Simulation summary

AlAsO<sub>4</sub> (aluminum arsenate) [I4<sub>1</sub>md]
functional: a calculation of effective masses (r2SCAN on HSE06's structure, without spin-orbit coupling)
hole effective mass in the lightest direction: 1.26 m_0
largest principal effective mass of holes: 1.99 m_0
splitting between the top two valence bands at the VBM: 0.63 eV
smallest vertical gap to the next band up among states near the conduction band edge: 2.88 eV
minimum splitting between the top two valence bands near the VBM: 0.56 eV

chalcopyrite zinc silicon arsenide
functional: a calculation of effective masses (r2SCAN on HSE06's structure, without spin-orbit coupling)
hole effective mass in the lightest direction: 0.27 m_0
largest principal effective mass of holes: 0.41 m_0
splitting between the top two valence bands at the VBM: 0.15 eV
smallest vertical gap to the next band up among states near the conduction band edge: 0.16 eV
minimum splitting between the top two valence bands near the VBM: 0.08 eV
splitting between the spin-up and spin-down conduction band minima: 0.00 eV